Calculated properties

orthorhombic CsH$_{2}$AsO$_{4}$ by vdW-DF2 (remark: doubtful) => hole eff. mass (directional harmonic avg.) 6.830 m₀
SrVSbO$_{6}$ [P$\bar{1}$], P$\bar{1}$ ordering, 67% unlike pairs by r2SCAN (remark: doubtful) => hole eff. mass (directional harmonic avg.) 2.296 m₀